Calculated properties

[r2SCAN+rVV10] monoclinic Sn2KI6 (space group C2/m, No. 12): visible light transmittance of a 10 nm film = 90 %, hyperbolic window width = 1.37 eV, average interband ε₂ between 800 and 2500 nm = 0.24
[r2SCAN+rVV10] Y6Ge2AsTe3 (space group C2/m): visible light transmittance of a 10 nm film = 42 %, hyperbolic window width = 0.00 eV, average interband ε₂ between 800 and 2500 nm = 3.3
[r2SCAN meta-GGA] orthorhombic Mg2Ca10Ba (space group Fmmm, No. 69): visible light transmittance of a 10 nm film = 64 %, hyperbolic window width = 0.00 eV, average interband ε₂ between 800 and 2500 nm = 24